DFT results

## tantalum iridium germanide TaIrGe (P-62m)
PBEsol results
wavenumber of the lowest-lying optical phonon at the Brillouin zone centre (negative if imaginary): 43.11 1/cm

## manganese iron silicide Mn2Fe7Si3 (P-1), (-111) surface plane
r²SCAN results
surface energy γ: 1.88 J/m2

## SrCuSF (P4/nmm), Sr on Cu's site, in the growth that favours it most
r2SCAN with HSE06 band edges results
defect formation enthalpy with the Fermi energy at midgap: 4.31 eV

## CoV(PO4)2 (P21/m)
r2SCAN+U results
distance to the convex hull: 48 meV per atom
density: 3.62 g cm⁻³

## lanthanum scandium aluminum oxide La2ScAlO6 (P21/c), vacancy on the Sc sublattice
HSE06 results
Ec − ε(3+/2+): 5.82 eV
ε(2+/+) − Ev: 0.41 eV
Ec − ε(2+/+): 5.50 eV
ε(+/3-) − Ev: 1.23 eV
Ec − ε(+/3-): 4.68 eV

## LiScSi2O6 (C2/c), (100) surface plane, terminated by half a plane of O over O, Si, half a plane of O and LiSc
r²SCAN results
filled surface-state level above Ev: 0.27 eV
unoccupied surface-state depth (Ec − Ess): 0.21 eV
tensile surface stress τ averaged over in-plane directions: -0.6 N/m

## Y2WO6 (P2/c), (001) surface, ending in half a plane of Y over 2 O
r²SCAN results
filled surface-state level above Ev: 0.38 eV
tensile surface stress τ averaged over in-plane directions: 1.3 N/m

## barium magnesium gallium phosphide Ba2MgGa2P4 (C2/m), Gd atom occupying a Ba lattice site
HSE06 results
remark: 4f levels left out
ε(+/0) − Ev: 0.90 eV
Ec − ε(+/0): 0.01 eV